## Al2Ga2PAs3 [Pmm2]
r²SCAN results
cell volume (8 atoms): 177.5 Å³